LiTlO in R-3m; vdW-DF3-opt1; volume of the unit cell (hexagonal axes, 18 atoms): 272.9 Å³
C16H18BrNO2 in P2_1; r2SCAN+rVV10; volume of the unit cell (Z = 2): 713.6 Å³; volume per atom: 9.390 Å³
CaCuSb in P6_3/mmc; DFT (PBEsol); volume of the unit cell (6 atoms): 135.7 Å³; volume per atom: 22.62 Å³
La2NiN2 in I4/mmm; r2SCAN meta-GGA; volume of the unit cell (10 atoms): 170.3 Å³
MoNbCSn in P-3m1; PET-MAD-S 1.6 (machine-learned potential); volume of the unit cell: 122.4 Å³; number of atoms in the cell: 8
KSr2Y2Ge2O8(AsO4) in P2_1/m; HSE06 hybrid DFT; volume of the unit cell (Z = 2): 638.0 Å³
MnPd9Au2 in P4/mmm; DFT-LDA; volume of the unit cell: 174.0 Å³; number of atoms in the cell: 12
Sr3MoTe5 in P-1; r2SCAN meta-GGA; volume of the unit cell: 1244 Å³; number of formula units Z: 4; volume per atom: 34.55 Å³
tungsten diselenide in C2/m; r2SCAN+rVV10; volume of the unit cell: 257.9 Å³; number of atoms in the cell: 12
CaPdH4 in Immm; DFT (PBEsol); volume of the unit cell (12 atoms): 123.8 Å³; volume per atom: 10.31 Å³
Ta7W9Mo2 in P-3m1; r2SCAN meta-GGA; volume of the unit cell: 298.4 Å³; number of formula units Z: 1; volume per atom: 16.58 Å³
stannite Cu2CdSiTe4; DFT-LDA; volume of the unit cell (Z = 2): 435.1 Å³; volume per atom: 27.19 Å³